Computed values

PBEsol gives MoAu2 (Immm) a conventional cell volume of 97.24 Å³ and a number of formula units Z of 2.
r²SCAN gives Na6PdPb2 (R-3m) a conventional cell volume (hexagonal axes, Z = 3) of 761.9 Å³.
r²SCAN gives K2NiF4-type La2NiO4 a conventional cell volume (14 atoms) of 187.7 Å³.
HISS predicts that GaAl3P3Sb (Cm) has a conventional cell volume of 355.4 Å³, a number of atoms in the cell of 16 and a volume per atom of 22.21 Å³.
MACE-MPA-0 (machine-learned potential) predicts that Zn2VSe4 (I-4) has a conventional cell volume (14 atoms) of 354.8 Å³.
PBE+U predicts that Mn2TiV2O8 (P21/c) has a conventional cell volume (26 atoms) of 315.6 Å³.
MACE-MPA-0 (machine-learned potential) gives Rb2MoOCl5 (I4mm) (remark: doubtful: it relaxed to a cell whose proportions differ from the given one's by over 8%) a conventional cell volume of 516.9 Å³ and a number of atoms in the cell of 18.
PBEsol predicts that RbIn2GaI4 (P2/m) has a conventional cell volume (8 atoms) of 321.8 Å³ and a volume per atom of 40.23 Å³.
PET-OMat-S (machine-learned potential) predicts that BeZnSTe (Cm) has a conventional cell volume (Z = 4) of 338.4 Å³.
PET-OMAD-S (machine-learned potential) gives SnGeSiN4 (Cc) a conventional cell volume (28 atoms) of 333.9 Å³.
LDA gives NiCuAl3 (P3m1) a conventional cell volume (Z = 1) of 68.03 Å³.
PBEsol predicts that Ag2MnSbS4 (I-42m) has a conventional cell volume of 362.9 Å³, a number of formula units Z of 2 and a volume per atom of 22.68 Å³.
PET-OMat-S (machine-learned potential) predicts that Pb6Se4S (C2) has a conventional cell volume (22 atoms) of 673.0 Å³.
r²SCAN gives Cs3Cl2Br (P-3m1) a conventional cell volume of 269.0 Å³ and a number of formula units Z of 1.
HSE06 predicts that Ti2VRuN4 (P-6m2) has a conventional cell volume of 74.11 Å³ and a number of atoms in the cell of 8.
PBEsol gives Ni3Cu7 (Cm) a conventional cell volume (Z = 2) of 219.8 Å³ and a volume per atom of 10.99 Å³.
r2SCAN+rVV10 gives Ge2TeSe (R-3m) a conventional cell volume (hexagonal axes) of 288.1 Å³, a number of atoms in the cell of 12 and a volume per atom of 24.01 Å³.
PBE predicts that strontium iodate (C2/c) has a conventional cell volume (36 atoms) of 643.7 Å³ and a volume per atom of 17.88 Å³.
SevenNet-l3i5 (machine-learned potential) gives Fe2PtNi5 (P4/mmm) a conventional cell volume of 94.08 Å³ and a number of formula units Z of 1.
PBE gives NaMgSb (P4/nmm) a conventional cell volume of 167.3 Å³ and a number of formula units Z of 2.
LDA gives GaAlP2 (Pmc21) a conventional cell volume of 159.2 Å³, a number of formula units Z of 2 and a volume per atom of 19.90 Å³.
r²SCAN gives Au4Zn5 (I4/mmm) a conventional cell volume of 281.0 Å³, a number of atoms in the cell of 18 and a volume per atom of 15.61 Å³.
r²SCAN predicts that WBe2B2 (P-3m1) has a conventional cell volume (5 atoms) of 45.40 Å³.
BEEF-vdW gives C20H20F6O4PS12 (P-1) a conventional cell volume of 841.7 Å³, a number of atoms in the cell of 63 and a volume per atom of 13.36 Å³.